First-principles data

## GaAl2P2Sb [P3m1]
PET-OMat-S (machine-learned potential) results
bulk modulus: 65 GPa